DFT results

FeMn<sub>3</sub>Ti<sub>4</sub> (I4/mmm), uniaxial strain ε = +0.8% along [001] / r2SCAN / mean transverse strain: -0.189 %
tetradymite-type Bi<sub>2</sub>Te<sub>2</sub>Se, uniaxial strain ε = +3% along [1-100] / r²SCAN+D3(BJ) / mean transverse strain: -0.980 %